Computed values

compound; space group; functional; result
In5Sb6; P-3m1; r2SCAN+rVV10; volume of the unit cell (Z = 1) 379.5 Å³
GGG garnet; -; DFT (r2SCAN); "volume of the unit cell 1896 Å³; number of atoms in the cell 160; volume per atom 11.85 Å³"
TaNb2CN2; P-6m2; PET-OMAD-S (machine-learned potential); "volume of the unit cell 65.20 Å³; number of formula units Z 1"
cubic BaZrO3; Pm-3m; PET-MAD-S 1.6 (machine-learned potential); volume of the unit cell (Z = 1) 74.21 Å³